Q: What does PBE+D3(BJ) give for ZrTiSe3Te (space group Pm)?
A: The unit cell volume (6 atoms) is 141.4 Å³.

Q: What does DFT (PBE) give for orthorhombic Ti5Nb (space group Pmmm, orthorhombic)?
A: The unit cell volume (6 atoms) is 104.6 Å³ and the volume per atom is 17.43 Å³.

Q: What does r2SCAN meta-GGA give for V4TiNbGa4 (space group P4/m)?
A: The unit cell volume is 147.8 Å³ and the number of atoms in the cell is 10.

Task: estimate the rev-vdW-DF2 result for monoclinic TiSn2PtTe8 (space group Cm, monoclinic).
Answer: unit cell volume (24 atoms) 692.3 Å³

Task: estimate the DFT-LDA result for rock-salt calcia (space group Fm-3m, cubic).
Answer: unit cell volume 104.5 Å³, number of formula units Z 4 and volume per atom 13.06 Å³

Q: What does r2SCAN+U+rVV10 give for monoclinic Cu5TaO6 (space group C2/c, monoclinic)?
A: The unit cell volume (Z = 4) is 567.8 Å³ and the volume per atom is 11.83 Å³.

Q: What does SevenNet-0 (machine-learned potential) give for monoclinic CdGeAsSb (space group Cc, monoclinic)?
A: The unit cell volume is 466.7 Å³ and the number of atoms in the cell is 16.

Q: What does r2SCAN+U give for orthorhombic RbCuPdF5 (space group Pnma, orthorhombic)?
A: The unit cell volume (32 atoms) is 482.6 Å³.

Q: What does r2SCAN meta-GGA give for rhombohedral CrZr2VN4 (space group R-3m, rhombohedral)?
A: The unit cell volume (hexagonal axes, 24 atoms) is 254.2 Å³.

Q: What does GFN1-xTB (tight binding) give for trigonal Sn6O (space group P-31m, trigonal) (remark: doubtful: it relaxed to a cell whose proportions differ from the given one's by over 8%)?
A: The unit cell volume is 126.5 Å³, the number of formula units Z is 1 and the volume per atom is 18.08 Å³.

Task: estimate the r2SCAN meta-GGA result for orthorhombic LiCrSe2 (space group Pnnm, orthorhombic).
Answer: unit cell volume 141.3 Å³, number of atoms in the cell 8 and volume per atom 17.66 Å³

Task: estimate the r2SCAN meta-GGA result for tetragonal TaS4 (space group P4/mcc, tetragonal).
Answer: unit cell volume 188.6 Å³ and number of formula units Z 2

Task: estimate the EAM (force field) result for hcp Ag (space group P63/mmc).
Answer: unit cell volume (2 atoms) 34.20 Å³

Task: estimate the MACE-MPA-0 (machine-learned potential) result for orthorhombic ordered Cd0.5Hg0.5S0.25Se0.75 (space group Amm2, orthorhombic).
Answer: unit cell volume 474.6 Å³ and number of atoms in the cell 16

Task: estimate the r2SCAN meta-GGA result for tetragonal Sc2ZrTiO (space group P4/mmm, tetragonal).
Answer: unit cell volume (Z = 1) 88.25 Å³

Task: estimate the HSE06+D3 result for monoclinic ordered HgI1.5Cl0.5 (space group C2, monoclinic).
Answer: unit cell volume (12 atoms) 428.4 Å³